{"compound": "Ba-Sr-In compound Ba8SrIn2", "space_group": "Imm2", "method": "r²SCAN", "site moments (Sr) [μB]": -0.03, "site moments (In) [μB]": -0.18}
{"compound": "Na2Gd2MgSi4O12F2", "space_group": "P21/c", "method": "r²SCAN", "Curie Weiss temperature [K]": -2.6}
{"compound": "barium scandium vanadium oxide (Ba2ScVO6)", "space_group": "Fm-3m", "method": "vdW-DF-C09", "remark": "doubtful: it includes the strain energy of another functional's geometry", "formation energy [eV/atom]": -3.35}
{"compound": "barium vanadium sulfide (BaVS3)", "space_group": "Cmcm", "system": "j: 1.0, double counting: following, bands: r2scan, kelvin: 600", "method": "r²SCAN+DMFT at 600 K with J = 1 eV, paramagnetic", "paramagnet's gap by DMFT [eV]": 0.0, "paramagnet's largest lasting local moment along one axis by DMFT [μB]": 1.16, "largest instantaneous local moment along one axis by DMFT [μB]": 2.02}
{"compound": "sodium cadmium vanadium sulfide (Na3Cd4VS8)", "space_group": "P-4", "method": "r²SCAN", "bulk modulus [GPa]": 34}
{"compound": "cesium cerium bismuth selenide (Cs3Ce2BiSe6)", "space_group": "C2/m", "method": "r²SCAN+rVV10", "electron effective mass [m_e]": 32.00}
{"compound": "a-SiTe3", "method": "r²SCAN with HSE06's shift", "remark": "a learned potential made the glass", "refractive index at 1550 nm": 3.276}
{"compound": "praseodymium platinum boride (PrPt4B)", "space_group": "P6/mmm", "method": "r²SCAN", "volume [Å³/atom]": 16.6}
{"compound": "yttrium aluminum selenide (Y4AlSe2)", "space_group": "Cmcm", "method": "r²SCAN+rVV10", "unscreened plasma energy of free electrons [eV]": 2.14, "least unscreened plasma energy over polarisations [eV]": 1.55, "lowest plasmon [eV]": 13.58, "sunlight absorbed by an opaque piece [%]": 53, "daylight through a 10 nm film [%]": 37, "width of hyperbolic range [eV]": 0.00}
{"compound": "Pd-Cu-Au compound PdCu2Au", "space_group": "Fm-3m", "method": "r²SCAN", "interband ε2 (0.5 eV)": 80, "interband ε2 (0.75 eV)": 30, "interband ε2 (1 eV)": 17, "interband ε2 (1.25 eV)": 16, "interband ε2 (1.5 eV)": 17, "interband ε2 (2 eV)": 14}
{"compound": "rhodium palladium boride (Rh3PdB2)", "space_group": "Pm", "method": "r²SCAN", "colour CIELAB (L*)": 78, "colour CIELAB (a*)": 0.00, "colour CIELAB (b*)": 7, "colour CIELAB (C*)": 7}
{"compound": "Hf-Nb-Ga compound Hf2NbGa", "space_group": "P4/mmm", "method": "r²SCAN", "electrons per atom (filled shells, Hf 5d)": 3.0, "band centre from the Fermi level (filled shells, Hf 5d) [eV]": -1.60, "electrons per atom (filled shells, Nb 4d)": 4.4, "band centre from the Fermi level (filled shells, Nb 4d) [eV]": -1.30, "electrons per atom (filled shells, Ga 4s)": 1.1, "band centre from the Fermi level (filled shells, Ga 4s) [eV]": -6.67}